First-principles data

At the r2SCAN+D3(BJ) level, NaAgPbCdCl₆ (R3) (remark: doubtful: it includes the strain energy of another functional's geometry) shows a mixing energy relative to Na₂PbCdCl₆ and Ag₂PbCdCl₆ in the R3 structure of 0.795 meV/atom.